Computed values

Formula & Space group & Theory & Energy above the convex hull [meV per atom] & Cohesive energy of the solid [eV per atom] & Electronic density of states at the Fermi level N(E_F) [per eV per atom] & Unenhanced Sommerfeld coefficient γ [mJ/(mol K²)] & ρ [g cm⁻³] \\
\hline
Ba₂Ga & Pnma & r²SCAN & 23 & 2.62 & 1.08 & 7.65 & 4.68 \\
V3Fe4Ga & R-3m & r²SCAN & 69 & 4.54 & 0.85 & 15.92 & 7.37 \\